According to r²SCAN+rVV10, the CsGa2(001) surface [P21/m, no. 11] has a surface energy of 0.10 J/m2. According to r²SCAN, ScMgIrCu [F-43m] has a reflectance (450 nm) of 42 %, a reflectance (550 nm) of 47 %, a reflectance (633 nm) of 64 % and a reflectance (650 nm) of 66 %. At the r²SCAN+U level, CaBiCr2O6 [Pmn21, no. 31] shows a magnetisation of 0.53 T and a spin polarisation at Fermi level of 100 %. At the r²SCAN+rVV10 level, Pm-3m RuAl(110) on Fddd Sc2S3(001) (remark: this method failed a lab check: work of separation) shows a work of separation of 1.73 J/m². According to r²SCAN, Ni3Ir [Pmm2, no. 25] has a states at the Fermi level of 1.44 per eV per atom. According to HSE, AgZnVO4 [I-4, no. 82] has a calculated least direct gap of 3.85 eV and a calculated band gap with spin-orbit coupling of 3.70 eV. At the r²SCAN+SOC level, holes in ScSe2 [C2/m, no. 12] (remark: The undoped crystal's own electrons and holes change the coefficient by 10 μV/K or more up to 10¹⁸ per cm³ at 900 K, and the second set's often at heavier doping and lower temperature too. Those values hang on the gap, and on giving electrons and holes the same relaxation time. r2SCAN usually makes a gap too narrow. HSE06 gives these bands a gap of 1.90 eV) shows a highest power factor over relaxation time (300 K) of 15 ×10¹⁰ W/(m K² s), a highest power factor over relaxation time (600 K) of 39 ×10¹⁰ W/(m K² s) and a highest power factor over relaxation time (900 K) of 58 ×10¹⁰ W/(m K² s). According to r²SCAN, Ce2Co12P7 [P-6, no. 174] has a volume of 12.1 Å³/atom. At the LDA level, Ba2Zn3 [Immm, no. 71] (on the lattice of Ca2Zn3) shows a density of states within about 0.2 eV of the Fermi level of 0.536 states/eV per atom. At the r²SCAN level, GeNb2MoS6 [P6322, no. 182] shows a formation energy of -1.03 eV/atom. At the EAM (force field) level, Cu4NiAgAl6 [I4/mmm, no. 139] (remark: doubtful: it relaxed to a cell whose proportions differ from the given one's by over 8%) shows a volume of 15.2 Å³/atom. At the r²SCAN+SOC level, Nb4Pt5Sn5 [I-4, no. 82] shows a valence spin splitting of 14 meV, a valence spin splitting coefficient α of 0.12 eV Å, a conduction spin splitting of 6 meV and a conduction spin splitting coefficient α of 0.11 eV Å. At the SevenNet-0 (machine-learned potential) level, Co2AuCuSn4 [P-3m1, no. 164] shows a shear modulus (Hill average) of 26.02 GPa, a Young's modulus (Hill average) of 71.72 GPa, an elastic constant C11 of 124.2 GPa, an elastic constant C12 of 88.39 GPa, an elastic constant C13 of 76.12 GPa and an elastic constant C33 of 155.1 GPa. At the r²SCAN+rVV10 shifted to the HSE06 gap level, K3Pr2AcS6 [C2/m, no. 12] shows a refractive index at long wavelengths of 2.14, an electronic permittivity of 4.57, a refractive index at 589 nm of 2.24, a birefringence at long wavelengths of 0.109, a birefringence at 589 nm of 0.135 and a Abbe number of 15. At the GGA-PBEsol level, Al3BP2As2 [Pmm2, no. 25] shows a calculated smallest direct gap of 0.546 eV. According to r²SCAN+rVV10, CsScUSe5 [Cmcm, no. 63] has a shear modulus of 16.8 GPa, a Young's modulus of 43.4 GPa, a Poisson ratio of 0.29, a density of 5.86 g/cm³, a hydrostatic bulk modulus of 33.7 GPa and a universal anisotropy index of 1.1. At the vdW-DF-cx level, Rb2MgMnF6 [Fm-3m, no. 225] (no spin) (remark: doubtful: it includes the strain energy of another functional's geometry) shows an energy relative to the ferromagnetic start of 2948 meV per Mn atom. At the r²SCAN+rVV10 level, C26H24CoN10O4S4 [P-1, no. 2] shows an other spins edge below the valence band top of 0.43 eV and an other spins edge above the conduction band bottom of 0.00 eV. At the GW (G0W0@r²SCAN) level, ditellurium pentoxide [P21, no. 4] shows a calculated least direct gap of 4.03 eV, a quasiparticle weight at valence top of 0.77, a quasiparticle weight at conduction bottom of 0.80, a calculated band gap with spin-orbit coupling of 3.81 eV and a calculated least direct gap with spin-orbit coupling of 4.03 eV. At the r²SCAN level, Sr2GaRhO5 [Cmc21, no. 36] shows an elastic constant (C44) of 59.0 GPa, an elastic constant (C55) of 49.9 GPa and an elastic constant (C66) of 62.4 GPa. At the GGA-PBEsol level, Ru(Fe) in WFeCo2 [P4/mmm, no. 123] (1 in 8) (remark: doubtful: the cells may be in different spin or electronic states, so their differences needn't come from the stated change) shows a substitution energy of 0.19 eV. At the r²SCAN level, Ca6Pd3RhO12 [P-1, no. 2] (remark: the magnetic order is undecided) shows a net magnetic moment of 0.05 μB/atom. At the r²SCAN level, Ca4IrGe [C2/c] shows a magnetisation of 0.024 T and a spin polarisation at Fermi level of -14 %. According to r²SCAN, Pd3Au [I4/mmm] (-2.25% biaxial strain in the (100) plane, other dimensions held) has a mean distance to the nearest neighbour of 2.737 Å, a shortest distance from Au to its first shell of neighbours of 2.742 Å and a longest distance from Au to its first shell of neighbours of 2.771 Å.